First-principles data

C₁₄H₁₆CuN₄O₅ [P1̄]
functional: r2SCAN+rVV10
mean Bader charge (N): -1.31 e
mean Bader charge (H): 0.12 e
mean Bader charge (Cu): 1.19 e
mean Bader charge (C): 0.58 e
mean Bader charge (O): -1.21 e

Ag₅CuF₈ [I4̄]
functional: DFT-r2SCAN
elastic constant (C11): 108 GPa
elastic constant (C12): 63.8 GPa
elastic constant (C13): 50.8 GPa
elastic constant (C33): 69.0 GPa
elastic constant (C44): 6.1 GPa
elastic constant (C66): 29.9 GPa

Zr₅Sn₃Se [P6₃/mcm]
functional: DFT-r2SCAN
field gradient Vzz (Sn): 12.1 ×10²¹ V/m²
field gradient's asymmetry (Sn): 0.52
field gradient Vzz (Se): -6.85 ×10²¹ V/m²
field gradient's asymmetry (Se): 0.00

LaMnO₃ [P6₃/mmc]
functional: r2SCAN+U
reflectance (450 nm): 16 %
reflectance (550 nm): 14 %
reflectance (633 nm): 14 %
reflectance (650 nm): 14 %